{"compound": "Mg2Ni3IrSi4 (magnesium nickel iridium silicide)", "space_group": "P-4m2, no. 115", "method": "r²SCAN", "worst-axis resistivity scaling figure of merit ρ0 × λ [×10⁻¹⁶ Ω m²]": 30.4}
{"compound": "NdIrSi3 (neodymium iridium silicide)", "space_group": "I4mm, no. 107", "method": "r²SCAN", "worst-axis resistivity scaling figure of merit ρ0 × λ [×10⁻¹⁶ Ω m²]": 20.7}
{"compound": "Sr3Au2Al9", "space_group": "Immm", "method": "r²SCAN", "worst-axis resistivity scaling figure of merit ρ0 × λ [×10⁻¹⁶ Ω m²]": 25.0}
{"compound": "intermetallic Ca2Ga6Al", "space_group": "P-3m1, no. 164", "method": "r²SCAN", "worst-axis resistivity scaling figure of merit ρ0 × λ [×10⁻¹⁶ Ω m²]": 30.9}
{"compound": "WNiPd", "space_group": "Cmcm", "method": "r²SCAN", "worst-axis resistivity scaling figure of merit ρ0 × λ [×10⁻¹⁶ Ω m²]": 16.8}
{"compound": "intermetallic Zr6CoRh", "space_group": "I4/mmm, no. 139", "method": "r²SCAN", "worst-axis resistivity scaling figure of merit ρ0 × λ [×10⁻¹⁶ Ω m²]": 22.4, "degree of transport spin polarisation [%]": -9}
{"compound": "intermetallic Sc2AlSn2", "space_group": "Immm, no. 71", "method": "r²SCAN", "worst-axis resistivity scaling figure of merit ρ0 × λ [×10⁻¹⁶ Ω m²]": 29.0}
{"compound": "V2RhPtH (vanadium rhodium platinum hydride)", "space_group": "P4/mmm, no. 123", "method": "r²SCAN", "worst-axis resistivity scaling figure of merit ρ0 × λ [×10⁻¹⁶ Ω m²]": 10.2}
{"compound": "Y3CoC4 (yttrium cobalt carbide)", "space_group": "Immm, no. 71", "method": "r²SCAN", "worst-axis resistivity scaling figure of merit ρ0 × λ [×10⁻¹⁶ Ω m²]": 83.3}
{"compound": "Ca2Ni2Si (calcium nickel silicide)", "space_group": "Fdd2, no. 43", "method": "r²SCAN", "worst-axis resistivity scaling figure of merit ρ0 × λ [×10⁻¹⁶ Ω m²]": 67.3}
{"compound": "WFe2 Laves phase", "method": "r²SCAN", "worst-axis resistivity scaling figure of merit ρ0 × λ [×10⁻¹⁶ Ω m²]": 16.5, "degree of transport spin polarisation [%]": -7}
{"compound": "intermetallic CaIr2Al9", "space_group": "P6/mmm, no. 191", "method": "r²SCAN", "worst-axis resistivity scaling figure of merit ρ0 × λ [×10⁻¹⁶ Ω m²]": 35.0}